Computed values

Calculations on Mg2MnAl3 (Pmna) with DFT (r2SCAN) yield a total spin moment of 0.00 μB/formula unit. Calculations on CuFeBi (P4/nmm) with DFT (LDA) (remark: another spin order may be lower) yield a total spin moment of 2.40 μB/formula unit. With optB86b-vdW, we obtain for Tl3GaS3 (P-1, triclinic) a total spin moment of 0.00 μB/formula unit. With r2SCAN+rVV10, we obtain for Ru2TeS3 (R3, rhombohedral) a total spin moment of 0.00 μB/formula unit. With r2SCAN+rVV10, we obtain for In4SeS5 (Pmmn) a total spin moment of 0.00 μB/formula unit. Calculations on Yb4MgRh6Sb6 (Im-3m) with DFT (r2SCAN) (remark: the magnetic order is undecided) yield a total spin moment of 0.90 μB/formula unit. Calculations on Ga13Sb8P5 (I-4, tetragonal) with DFT (r2SCAN) yield a total spin moment of 0.00 μB/formula unit. Calculations on Cs5Y6CuSe6S6 (P321, trigonal) with r2SCAN+rVV10 yield a total spin moment of 0.00 μB/formula unit.